Computed values

According to r²SCAN, Tl3Bi4O12 (R3) has a size of the spin polarisation at Fermi level of 83 %.